Calculated properties

When Rh4Zn3P (space group I4/mmm) is calculated with PET-MAD-S 1.6 (machine-learned potential), the volume of the unit cell is 208.6 Å³ and the number of formula units Z is 2.

When MgCdHgSe3 (space group P3m1) is calculated with r²SCAN, the volume of the unit cell is 169.4 Å³ and the number of formula units Z is 1.

When AlGa3N2Sb2 (space group Cm) is calculated with GGA-PBEsol, the volume of the unit cell is 287.5 Å³ and the number of atoms in the cell is 16.

When SiSe (silicon monoselenide) (space group Cmc21) is calculated with r²SCAN+rVV10, the volume of the unit cell (Z = 4) is 195.3 Å³.

When SnS (tin monosulfide) (space group Cmc21) is calculated with rev-vdW-DF2, the volume of the unit cell is 196.8 Å³ and the number of atoms in the cell is 8.

We ran GGA-PBEsol on ZrMoGe2 (space group R-3m) and found that its volume of the unit cell (hexagonal axes) is 215.3 Å³, its number of atoms in the cell is 12 and its volume per atom is 17.94 Å³.

When MgIrO4 (space group P2/c) is calculated with GGA-PBEsol, the volume of the unit cell (Z = 2) is 129.2 Å³.

When NbMoGe2Si2 (space group Amm2) is calculated with HSE06, the volume of the unit cell (12 atoms) is 175.7 Å³.

When V2CrFe (space group Fm-3m) is calculated with revTPSS, the volume of the unit cell (16 atoms) is 185.5 Å³.

We ran PET-OMat-S (machine-learned potential) on CdMg3Te4 (space group Pmm2) and found that its volume of the unit cell is 279.9 Å³ and its number of formula units Z is 1.

When C8H6BrN (space group P-1) is calculated with rVV10, the volume of the unit cell is 362.6 Å³, the number of formula units Z is 2 and the volume per atom is 11.33 Å³.

We ran r²SCAN on RbPtAtO6 (space group P312) and found that its volume of the unit cell (Z = 1) is 158.0 Å³.

We ran r²SCAN on Sc7C2Cl10 (space group C2/m) and found that its volume of the unit cell is 774.1 Å³ and its number of atoms in the cell is 38.

When YAg2SnSe4 (space group P2/m) is calculated with r²SCAN, the volume of the unit cell (Z = 1) is 189.4 Å³.

We ran r²SCAN on Tl2CdPbS4 (space group P4/nbm) and found that its volume of the unit cell (Z = 2) is 423.5 Å³.

We ran r²SCAN on Rb4CaF6 (space group R-3c) and found that its volume of the unit cell (hexagonal axes, Z = 6) is 1338 Å³ and its volume per atom is 20.27 Å³.